Compound; Symmetry; Theory; Result
Ni₃MgLa₃; Cmcm; r2SCAN meta-GGA; "E above hull 45 meV atom⁻¹; cohesive energy of the solid 4.13 eV/atom; Fermi-level density of states 0.83 per eV per atom; bare linear specific-heat coefficient γ_b 13.72 mJ/(mol K²); theoretical density 6.58 g/cm3"
In₂Mg₅Ba; Immm; r2SCAN meta-GGA; "E above hull 12 meV atom⁻¹; cohesive energy of the solid 2.17 eV/atom; Fermi-level density of states 0.36 per eV per atom; bare linear specific-heat coefficient γ_b 6.88 mJ/(mol K²); theoretical density 3.65 g/cm3"
GaLa₄TeSe₂; P2/m; r2SCAN+rVV10; "E above hull 50 meV atom⁻¹; cohesive energy of the solid 5.23 eV/atom; Fermi-level density of states 0.56 per eV per atom; bare linear specific-heat coefficient γ_b 10.48 mJ/(mol K²); theoretical density 6.22 g/cm3; spin-orbit-corrected formation energy per atom -1.748 eV/atom"
C₂₀H₂₈AuS₆; P-1; r2SCAN+rVV10; "E above hull 91 meV atom⁻¹; cohesive energy of the solid 4.47 eV/atom; Fermi-level density of states 0.06 per eV per atom; bare linear specific-heat coefficient γ_b 8.2 mJ/(mol K²); theoretical density 1.99 g/cm3; spin-orbit-corrected formation energy per atom -0.078 eV/atom"
Al₃Ni₂La₅; Cmcm; r2SCAN meta-GGA; "E above hull 3 meV atom⁻¹; cohesive energy of the solid 4.39 eV/atom; Fermi-level density of states 0.84 per eV per atom; bare linear specific-heat coefficient γ_b 19.9 mJ/(mol K²); theoretical density 5.78 g/cm3"
Cu₄HfSc₂Si₄; Immm; r2SCAN meta-GGA; "E above hull 0.0 meV atom⁻¹; cohesive energy of the solid 5.05 eV/atom; Fermi-level density of states 0.26 per eV per atom; bare linear specific-heat coefficient γ_b 6.7 mJ/(mol K²); theoretical density 6.52 g/cm3; spin-orbit-corrected formation energy per atom -0.620 eV/atom"
CuLa₂Ca; P4/mmm; r2SCAN meta-GGA; "E above hull 53 meV atom⁻¹; cohesive energy of the solid 3.49 eV/atom; Fermi-level density of states 0.89 per eV per atom; bare linear specific-heat coefficient γ_b 8.36 mJ/(mol K²); theoretical density 4.78 g/cm3"
Sn₄CuPd₃La₂; P-4m2; r2SCAN meta-GGA; "E above hull 4 meV atom⁻¹; cohesive energy of the solid 4.48 eV/atom; Fermi-level density of states 0.44 per eV per atom; bare linear specific-heat coefficient γ_b 10.4 mJ/(mol K²); theoretical density 8.39 g/cm3; spin-orbit-corrected formation energy per atom -0.772 eV/atom"
BiPdMg₂; Pmma; r2SCAN meta-GGA; "E above hull 122 meV atom⁻¹; cohesive energy of the solid 2.83 eV/atom; Fermi-level density of states 0.38 per eV per atom; bare linear specific-heat coefficient γ_b 3.60 mJ/(mol K²); theoretical density 6.79 g/cm3; spin-orbit-corrected formation energy per atom -0.378 eV/atom"
Sn₃ZnNi₄La₂; P-4m2; r2SCAN meta-GGA; "E above hull 26 meV atom⁻¹; cohesive energy of the solid 4.29 eV/atom; Fermi-level density of states 0.67 per eV per atom; bare linear specific-heat coefficient γ_b 15.9 mJ/(mol K²); theoretical density 7.90 g/cm3; spin-orbit-corrected formation energy per atom -0.514 eV/atom"
Zn₃Pd₁₂Nb; P4/mmm; r2SCAN meta-GGA; "E above hull 49 meV atom⁻¹; cohesive energy of the solid 4.13 eV/atom; Fermi-level density of states 0.88 per eV per atom; bare linear specific-heat coefficient γ_b 33.1 mJ/(mol K²); theoretical density 11.03 g/cm3"
RhBi₂CaO₆; P2₁/c; r2SCAN meta-GGA; "E above hull 40 meV atom⁻¹; cohesive energy of the solid 4.48 eV/atom; Fermi-level density of states 0.24 per eV per atom; bare linear specific-heat coefficient γ_b 5.5 mJ/(mol K²); theoretical density 7.96 g/cm3; spin-orbit-corrected formation energy per atom -1.483 eV/atom"